CdInAlTe4 (space group I-4) | PET-MAD-S 1.6 (machine-learned potential) | unit cell volume 488.6 Å³ | number of atoms in the cell 14 | volume per atom 34.90 Å³
Sm2Fe3As4 (space group Ibam) | PBE | unit cell volume 631.8 Å³ | number of formula units Z 4 | volume per atom 17.55 Å³
Na2ClF6 (space group P21/c) | r2SCAN | unit cell volume (18 atoms) 247.7 Å³
Ac2OsO6 (space group P21/c) | r2SCAN+rVV10 | unit cell volume (Z = 2) 280.3 Å³
Sr2Nb2O5 (space group P4/mmm) | r2SCAN | unit cell volume 256.9 Å³ | number of atoms in the cell 18
TaNbMo2Co10Al2 (space group Imm2) | r2SCAN | unit cell volume 382.0 Å³ | number of formula units Z 2
YSc(BO3)2 (space group R-3) | r2SCAN | unit cell volume (hexagonal axes) 327.3 Å³ | number of formula units Z 3
CsZnInF6 (space group P312) | PBEsol | unit cell volume (Z = 1) 171.5 Å³
Si2Se3F2 (space group Pmn21) | r2SCAN+rVV10 | unit cell volume (14 atoms) 350.3 Å³
NaPd3 (space group Pm-3m) | PBE | unit cell volume (Z = 1) 64.72 Å³
Hf3O3N2 (space group R-3m) | HSE06 | unit cell volume (hexagonal axes, 24 atoms) 275.8 Å³ | volume per atom 11.49 Å³
SrZn3 (space group P63/mmc) | PBE | unit cell volume (Z = 2) 187.5 Å³